Sr1 Zn5 in F-43m was studied in r2SCAN, where its E_form equals -0.04 eV/atom.